Formula  Space group  System  Functional  Lowest optical-branch frequency at the BZ center (negative for an imaginary mode) [cm^-1]
2H-SiC  P63mc  at 3 GPa  GGA-PBE  256.8